Calculated properties

KNa3Cr4Te8 (R-3m)
functional: r2SCAN+rVV10
maximum on-site magnetic moment: 3.33 Bohr magnetons
μ0M: 0.33 T
lowest energy among non-FM spin configurations, referenced to FM: 27 meV per magnetic atom

WCr2 (I4/mmm)
functional: r2SCAN
maximum on-site magnetic moment: 1.60 Bohr magnetons
μ0M: 0.00 T
magnitude of the spin polarisation P at the Fermi energy: 0.00 %
lowest energy among non-FM spin configurations, referenced to FM: -75 meV per magnetic atom